First-principles data

According to r2SCANh, Li2ZnGeO4 (#7) has a unit cell volume (Z = 2) of 171.2 Å³. At the HSE06+D3 level, Tl2Hg3Cl12 (#10) shows a cell volume (Z = 1) of 477.9 Å³. According to PET-OMat-S (machine-learned potential), NaLiC2 (#44) has a unit cell volume of 124.9 Å³, a number of atoms in the cell of 8 and a volume per atom of 15.61 Å³. According to PBE+D3, B2 GdRh has a unit cell volume (Z = 1) of 39.76 Å³. According to r²SCAN, V5Ru (#65) has a unit-cell volume of 158.5 Å³, a number of formula units Z of 2 and a volume per atom of 13.21 Å³. At the PET-OMATPES (a learned potential that was trained on r2SCAN), at its own relaxed structure and not DFT's level, chlorargyrite (AgCl) shows a cell volume of 170.6 Å³ and a number of formula units Z of 4. At the mBEEF level, CaYS2 (#194) shows a cell volume V (8 atoms) of 179.7 Å³. According to r²SCAN, Fe3Co4Ge2 (#164) has a cell volume V of 104.4 Å³ and a number of atoms in the cell of 9.